We ran PET-OMat-S (machine-learned potential) on trigonal Zn2RbCsSbP (P-3m1, #164) and found that its cell volume V is 388.6 Å³ and its number of formula units Z is 2.
When hexagonal Ti3C2Bi (P6_3/mmc, #194) is calculated with r2SCAN+rVV10, the unit cell volume (Z = 2) is 165.6 Å³ and the volume per atom is 13.80 Å³.
We ran vdW-DF2 on rhombohedral NbSb6O12 (R-3, #148) and found that its volume of the unit cell (hexagonal axes) is 962.1 Å³ and its number of atoms in the cell is 57.
When orthorhombic VMo2ZrSi4 (Pmm2, #25) is calculated with PBEsol, the volume of the conventional unit cell (Z = 1) is 118.3 Å³.
We ran r2SCAN+rVV10 on AgAuTe4 (P2/c) and found that its volume of the unit cell (Z = 2) is 340.3 Å³.
When MgZn5O6 (C2) is calculated with MACE-MPA-0 (machine-learned potential), the unit cell volume (Z = 2) is 297.0 Å³ and the volume per atom is 12.37 Å³.
We ran MACE-MPA-0 (machine-learned potential) on rhombohedral Mn2Ge2STe3 (R3m, #160) (remark: not the ground state) and found that its cell volume (hexagonal axes) is 571.7 Å³ and its number of formula units Z is 3.
When tetragonal TaZrN (P4/nmm, #129) is calculated with mBEEF, the unit cell volume is 84.98 Å³, the number of formula units Z is 2 and the volume per atom is 14.16 Å³.